Calculated properties

Compound; Symmetry; Functional; Lowest zone-centre optic mode frequency (negative when imaginary) [cm-1]
V2LiNaS4; P-3m1; DFT-r2SCAN; 68.23